First-principles data

Zr₃Y₄O₁₂ (P1̄, triclinic) by DFT (r2SCAN) → electronic dielectric constant 4.21, ionic permittivity 14.7, refr. index 2.05, n_max − n_min 0.056, normal-incidence reflectivity from ε_∞ 0.119, electronic polarisability 31.1 Å³ per formula unit
AuTl₅Cl₄ (I4/m, tetragonal) by r2SCAN+rVV10 shifted to the HSE06 gap → electronic dielectric constant 9.58, birefringence in the long-wavelength limit 1.165, birefringence Δn at 589 nm 2.373, lowest photon energy with direct absorption coefficient α_dir ≥ 1 μm⁻¹ 0.97 eV, theoretical absorption onset energy minus bandgap 0.08 eV, lowest photon energy with direct absorption coefficient α_dir ≥ 10 μm⁻¹ 1.03 eV
CaInNbO5 (C2/c) by DFT (r2SCAN) (remark: has imaginary modes) → electronic dielectric constant 4.13, refr. index 2.03, n_max − n_min 0.085, normal-incidence reflectivity from ε_∞ 0.116, electronic polarisability 14.7 Å³ per formula unit, highest infrared-active longitudinal optical mode frequency 777 cm^-1
wurtzite ZnO by B3LYP → electronic dielectric constant 3.83, frequency of the softest optical mode at the Brillouin-zone center 102 cm^-1, max. Gamma-point phonon frequency (incl. LO/TO splitting) 569 cm^-1; vs expt.: electronic permittivity = 3.75 (wurtzite)